When SnSSe (Ima2) is calculated with PET-OMat-S+D3(BJ) (machine-learned potential), the volume of the unit cell is 363.6 Å³ and the number of formula units Z is 4.

When Ga7PAs4Sb2 (R3m) is calculated with r²SCAN, the volume of the unit cell (hexagonal axes) is 1011 Å³ and the number of formula units Z is 3.

When Sr₃V₂O₈ (#148) is calculated with r²SCAN, the volume of the unit cell (hexagonal axes, 39 atoms) is 549.9 Å³.

When Zr2RuAl3 (R-3m) is calculated with PET-OMAD-S (machine-learned potential), the volume of the unit cell (hexagonal axes, Z = 3) is 301.0 Å³.

When YNbO₄ (#13) is calculated with MACE-MPA-0 (machine-learned potential), the volume of the unit cell (Z = 2) is 152.8 Å³.

When LiPt₄PdSb (#123) is calculated with r²SCAN, the volume of the unit cell (Z = 1) is 115.2 Å³ and the volume per atom is 16.46 Å³.

When In₂TiCl₆ (#12) is calculated with r²SCAN+rVV10, the volume of the unit cell is 469.7 Å³, the number of formula units Z is 2 and the volume per atom is 26.10 Å³.

We ran PBEsol+D3 on C₈H₁₄O₆S₂ (#2) and found that its volume of the unit cell (30 atoms) is 250.9 Å³.

We ran GGA-PBEsol on SnZrSiGeO₇ (#1) and found that its volume of the unit cell (11 atoms) is 145.6 Å³.

We ran PBE+D3(BJ) on BiAsSe₂Te (#160) and found that its volume of the unit cell (hexagonal axes) is 399.5 Å³ and its number of formula units Z is 3.

We ran GGA-PBEsol on NbPt₅Cu₂ (#139) and found that its volume of the unit cell is 229.0 Å³ and its number of formula units Z is 2.

We ran GGA-PBE on PdZrF6 (R-3) and found that its volume of the unit cell (hexagonal axes, 24 atoms) is 431.0 Å³ and its volume per atom is 17.96 Å³.

When Ta2Pd (I4/mcm) is calculated with r²SCAN, the volume of the unit cell (Z = 4) is 207.4 Å³.

When AlSe (Fm-3m) is calculated with HSE, the volume of the unit cell (Z = 4) is 159.0 Å³ and the volume per atom is 19.87 Å³.

When CaPd₅In₇ (#44) is calculated with r²SCAN, the volume of the unit cell is 516.9 Å³ and the number of formula units Z is 2.

We ran GGA-PBE on Ir₄Ni₂Ge₃ (#38) and found that its volume of the unit cell is 251.0 Å³ and its number of atoms in the cell is 18.

We ran PBE0 on CuBiSe2 (R3m) and found that its volume of the unit cell (hexagonal axes, 12 atoms) is 356.4 Å³.

We ran GGA-PBE on MgCr₄O₈ (#216) and found that its volume of the unit cell is 579.7 Å³ and its number of atoms in the cell is 52.

When Eu₅Pt₄ (#62) is calculated with r²SCAN, the volume of the unit cell is 911.5 Å³, the number of formula units Z is 4 and the volume per atom is 25.32 Å³.

We ran r²SCAN on SrCa₂Zn₂In₂ (#166) and found that its volume of the unit cell (hexagonal axes, 21 atoms) is 594.7 Å³.

When GdLaAg₄Sn₄ (#99) is calculated with SevenNet-0 (machine-learned potential), the volume of the unit cell is 247.4 Å³ and the number of formula units Z is 1.

We ran r²SCAN on Nb₂Ni₃Pt₄ (#12) and found that its volume of the unit cell is 253.8 Å³, its number of atoms in the cell is 18 and its volume per atom is 14.10 Å³.

We ran HSE on Ba₂InAlO₅ (#187) and found that its volume of the unit cell (18 atoms) is 298.8 Å³.

We ran r²SCAN+rVV10 on SnBr2 (Pnma) and found that its volume of the unit cell is 367.6 Å³ and its number of atoms in the cell is 12.